compound, space group, method, result
MoRhCu, "Imm2, #44", r2SCAN, unscreened intraband plasma energy 5.51 eV; minimum unscreened plasma energy over polarizations 4.19 eV; ħω of the lowest plasmon 11.91 eV; solar absorptance α_s (opaque) 37 %; visible transmittance T_vis at a film thickness of 10 nm 13 %; hyperbolic window width 0.00 eV
PbLaPaO2, "I4mm, #107", r2SCAN, unscreened intraband plasma energy 2.97 eV; minimum unscreened plasma energy over polarizations 1.17 eV; ħω of the lowest plasmon 14.52 eV; solar absorptance α_s (opaque) 57 %; visible transmittance T_vis at a film thickness of 10 nm 36 %; hyperbolic window width 0.15 eV
Y3Cu4Sn4, "Immm, #71", r2SCAN, unscreened intraband plasma energy 3.14 eV; minimum unscreened plasma energy over polarizations 2.50 eV; ħω of the lowest plasmon 14.10 eV; solar absorptance α_s (opaque) 49 %; visible transmittance T_vis at a film thickness of 10 nm 23 %; hyperbolic window width 0.00 eV
ordered Mg0.25Zn0.75Zr, "P4/mmm, #123", r2SCAN, unscreened intraband plasma energy 2.14 eV; ħω of the lowest plasmon 14.86 eV; solar absorptance α_s (opaque) 44 %; visible transmittance T_vis at a film thickness of 10 nm 17 %; hyperbolic window width 0.00 eV; average imaginary part of the interband relative permittivity (800–2500 nm) 32
MgPd4Ga3, "R3, #146", r2SCAN, unscreened intraband plasma energy 5.41 eV; minimum unscreened plasma energy over polarizations 5.16 eV; ħω of the lowest plasmon 13.22 eV; −ε_1/ε_2 at 633 nm 0.11; solar absorptance α_s (opaque) 38 %; visible transmittance T_vis at a film thickness of 10 nm 27 %
Y2MgRu, "Pnma, #62", r2SCAN, unscreened intraband plasma energy 2.31 eV; minimum unscreened plasma energy over polarizations 2.07 eV; ħω of the lowest plasmon 11.09 eV; −ε_1/ε_2 at 633 nm 0.10; solar absorptance α_s (opaque) 41 %; visible transmittance T_vis at a film thickness of 10 nm 23 %
YAg6Zn6, "Immm, #71", r2SCAN, unscreened intraband plasma energy 5.08 eV; minimum unscreened plasma energy over polarizations 4.84 eV; ħω of the lowest plasmon 8.58 eV; −ε_1/ε_2 at 633 nm 1.2; solar absorptance α_s (opaque) 24 %; visible transmittance T_vis at a film thickness of 10 nm 31 %
Ba2Pd3AgIn4, "P-4m2, #115", r2SCAN, unscreened intraband plasma energy 4.05 eV; minimum unscreened plasma energy over polarizations 3.40 eV; ħω of the lowest plasmon 9.98 eV; −ε_1/ε_2 at 633 nm 0.97; solar absorptance α_s (opaque) 33 %; visible transmittance T_vis at a film thickness of 10 nm 40 %
TiPdCu, "Pnma, #62", r2SCAN, unscreened intraband plasma energy 3.39 eV; minimum unscreened plasma energy over polarizations 3.01 eV; ħω of the lowest plasmon 11.98 eV; solar absorptance α_s (opaque) 48 %; visible transmittance T_vis at a film thickness of 10 nm 22 %; hyperbolic window width 0.00 eV
IrPt2Zn8, "Immm, #71", r2SCAN, unscreened intraband plasma energy 5.45 eV; minimum unscreened plasma energy over polarizations 3.82 eV; ħω of the lowest plasmon 14.03 eV; −ε_1/ε_2 at 633 nm 0.21; solar absorptance α_s (opaque) 38 %; visible transmittance T_vis at a film thickness of 10 nm 27 %
Y2Pt4AgGe3, "P-4m2, #115", r2SCAN, unscreened intraband plasma energy 3.86 eV; minimum unscreened plasma energy over polarizations 3.19 eV; ħω of the lowest plasmon 15.40 eV; −ε_1/ε_2 at 633 nm 0.31; solar absorptance α_s (opaque) 43 %; visible transmittance T_vis at a film thickness of 10 nm 41 %
Na4Si23, "Pm-3n, #223", r2SCAN, unscreened intraband plasma energy 2.45 eV; ħω of the lowest plasmon 16.19 eV; solar absorptance α_s (opaque) 61 %; visible transmittance T_vis at a film thickness of 10 nm 53 %; average imaginary part of the interband relative permittivity (800–2500 nm) 13
YZrPd4Al2, "P-6m2, #187", r2SCAN, unscreened intraband plasma energy 4.48 eV; minimum unscreened plasma energy over polarizations 3.19 eV; ħω of the lowest plasmon 13.31 eV; −ε_1/ε_2 at 633 nm 0.01; solar absorptance α_s (opaque) 42 %; visible transmittance T_vis at a film thickness of 10 nm 40 %
ordered Mg1.5Zn0.5Au, "P4/mmm, #123", r2SCAN, unscreened intraband plasma energy 7.89 eV; minimum unscreened plasma energy over polarizations 7.24 eV; ħω of the lowest plasmon 8.58 eV; −ε_1/ε_2 at 633 nm 2.8; solar absorptance α_s (opaque) 13 %; visible transmittance T_vis at a film thickness of 10 nm 23 %
MgAg2Al, "P4/mmm, #123", r2SCAN, unscreened intraband plasma energy 7.45 eV; minimum unscreened plasma energy over polarizations 7.11 eV; ħω of the lowest plasmon 9.05 eV; −ε_1/ε_2 at 633 nm 0.42; solar absorptance α_s (opaque) 28 %; visible transmittance T_vis at a film thickness of 10 nm 16 %
ordered Sr0.25Ca0.75Pd2, "R3m, #160", r2SCAN, unscreened intraband plasma energy 3.39 eV; ħω of the lowest plasmon 8.38 eV; −ε_1/ε_2 at 633 nm 0.45; solar absorptance α_s (opaque) 41 %; visible transmittance T_vis at a film thickness of 10 nm 30 %; hyperbolic window width 0.00 eV